Computed values

WTiSi2 (Pmc21) / PBEsol / conventional cell volume (8 atoms): 113.2 Å³
Gd2ScInO (P4/mmm) / BEEF-vdW (remark: not the ground state) / volume of the unit cell: 108.2 Å³ / number of atoms in the cell: 5 / volume per atom: 21.65 Å³
MoAs (P4/nmm) / N12 / unit cell volume (4 atoms): 59.89 Å³
K2CaSnSe4 (P2/m) / HSE06 / unit cell volume: 230.8 Å³ / number of formula units Z: 1
Fe2CoCu (Cmmm) / PBEsol / unit cell volume: 88.07 Å³ / number of formula units Z: 2
CaCu4As2 (R-3m) / r2SCAN / cell volume V (hexagonal axes, Z = 3): 332.8 Å³
TaWCo (P3m1) / PBE / conventional cell volume: 45.95 Å³ / number of formula units Z: 1
EuSc22HfTe12S24 (Pmm2) / r²SCAN+rVV10 / volume of the conventional unit cell: 1506 Å³ / number of atoms in the cell: 60
VCoSi (Pnma) / PBE / cell volume: 145.5 Å³ / number of formula units Z: 4 / volume per atom: 12.12 Å³
KYCuO3 (Imm2) / PBEsol / cell volume: 157.5 Å³ / number of atoms in the cell: 12 / volume per atom: 13.12 Å³
CuCoAuSe3 (P-3m1) / r²SCAN+rVV10 / cell volume: 232.9 Å³ / number of atoms in the cell: 12
Mo4Se5Te3 (Pm) / LDA / conventional cell volume: 259.4 Å³ / number of formula units Z: 1
AgTaO3 (R-3c) / RPBE / cell volume V (hexagonal axes, 30 atoms): 383.9 Å³
Al3As2Bi (P3m1) / PBE / unit cell volume: 159.1 Å³ / number of atoms in the cell: 6
PdCoOSe (R3m) / PBE / unit-cell volume (hexagonal axes): 174.4 Å³ / number of formula units Z: 3 / volume per atom: 14.53 Å³
BiMg2AlO6 (R3) / r2SCAN / unit cell volume (hexagonal axes): 321.0 Å³ / number of formula units Z: 3